{"formula": "cubic Zn₄B₆O₁₂Te", "sg": "I-43m", "case": "at 600 kelvin", "xc": "r²SCAN", "isotopically pure lattice thermal conductivity [W/mK]": 7.1, "C_V/V [MJ/(m³ K)]": 3.43, "specific-heat-weighted anharmonic phonon linewidth in percent of frequency": 2.4, "third-order anharmonic force in classically sampled thermal configurations as a percent of the harmonic force": 17}